MoB2O6 [C2, No. 5] by r2SCAN meta-GGA → volume per atom 10.8 Å^3/atom
HfNb2C2N [P3m1, No. 156] by r2SCAN meta-GGA → volume per atom 11.5 Å^3/atom